Formula & Symmetry & Method & Result \\
\hline
barium tetrathiophosphate & P-3m1 & DFT-HSE06 & computed smallest direct band-gap energy E_g,dir 3.06 eV \\
Ba2CuAl4Si3 & P-4m2 & DFT-r2SCAN & lightness in the CIE L*a*b* color space 78; a* (CIELAB colour) 1; color parameter b* -2; C* 2 \\
Sr3Sn5 & Cmcm & DFT-r2SCAN & Re(ε) at 633 nm 6.0; imaginary part of the relative permittivity at 633 nm 24 \\
RbTlHg2Br8 & P-1 & r2SCAN+rVV10 & V_zz(Rb) -3.81 ×10²¹ V/m²; quadrupole asymmetry parameter for rubidium 0.16; modulus of the rubidium nuclear quadrupole coupling e²Qq/h 12.3 MHz; highest pure quadrupole resonance frequency of rubidium 6.17 MHz; V_zz(Tl) -32.2 ×10²¹ V/m²; quadrupole asymmetry parameter for thallium 0.02 \\